Simulation summary

rhombohedral AlAs₂B in R3m, rhombohedral / r2SCAN+D4 / unit cell volume (hexagonal axes, 12 atoms): 217.5 Å³